Task: estimate the r2SCAN+rVV10 result for LiBiSe2 (R-3m).
Answer: cell volume (hexagonal axes, 12 atoms) 286.2 Å³

Q: What does DFT-PBE give for LiSmSe2 (R-3m)?
A: The cell volume (hexagonal axes) is 292.1 Å³ and the number of atoms in the cell is 12.

Q: What does r2SCAN+rVV10 give for the copper cadmium gallium telluride CuCd$_2$GaTe$_4$ (I$\bar{4}$2m, #121)?
A: The volume of the unit cell is 490.2 Å³ and the number of atoms in the cell is 16.

Q: What does DFT-r2SCAN give for the zirconium titanium oxide ZrTiO$_2$ (P$\bar{6}$, #174)?
A: The unit cell volume is 140.6 Å³, the number of formula units Z is 3 and the volume per atom is 11.72 Å³.